HgSn$_{2}$Br$_{6}$ [C2/m, #12] by r2SCAN+rVV10 → electron density-of-states effective mass 1.3 mₑ, conduction-band effective DOS at 300 K 3.8e+19 cm^-3, energy separation to the next conduction band 1.02 eV, hole eff. mass 1.1 mₑ, effective hole mass for density of states calculations 1.1 mₑ, 300 K effective density of valence-band states N$_{V}$ 2.9e+19 cm^-3
Ag$_{2}$AlBO$_{4}$ [I-4, #82], (1 0 1) surface, terminated by BO over O, from the bulk band edges by HSE06 → valence band maximum below the vacuum level 7.92 eV
Hf$_{4}$VIn$_{3}$ [P4/mmm, #123] by r2SCAN → maximum local spin magnetic moment μ$_{spin}$ within a sphere 1.97 Bohr magnetons
Cu$_{2}$GaAlSe$_{2}$S$_{2}$ [C2, #5] by r2SCAN with spin–orbit coupling → σ/τ (undoped, best-conducting axis, 900 K) 0.0020 ×10¹⁸ per Ω m s, undoped electrical conductivity over relaxation time along the second principal axis at 900 K 0.0019 ×10¹⁸ per Ω m s, undoped electrical conductivity over relaxation time along the third principal axis at 900 K 0.0018 ×10¹⁸ per Ω m s
huntite-type YAl$_{3}$(BO$_{3}$)$_{4}$, magnesium-on-yttrium substitution by r2SCAN with HSE06 band edges (remark: further charges may be stable) → trap level E$_{t}$ − E$_{v}$ (−1/0) 1.33 eV, trap depth E$_{c}$ − E$_{t}$ (−1/0) 6.03 eV
GaAl3N4 [Pm] by r2SCAN → pressure coefficient dω/dp of the highest optical phonon 4.1 cm-1/GPa, Grüneisen constant of the highest-frequency vibration 1.15, lowest mode Grüneisen constant from 50 cm-1 upwards -0.21, bulk modulus of elasticity 208 GPa
Ca$_{2}$Zn$_{2}$Si$_{3}$ [Cmcm, #63] by r2SCAN → C$_{44}$ 52.9 GPa, C$_{55}$ 45.2 GPa, C$_{66}$ 36.7 GPa
Co2PtCu3 [Amm2] by EAM (force field) → Voigt–Reuss–Hill shear modulus 54.37 GPa, Young's modulus (Voigt–Reuss–Hill average) 146.7 GPa, frequency of the highest optical mode at Γ in the computed cell 292.3 1/cm, Hill-averaged Poisson ratio 0.349, isotropic aggregate V$_{P}$ 4.437 km s⁻¹, polycrystalline transverse sound velocity 2.136 km s⁻¹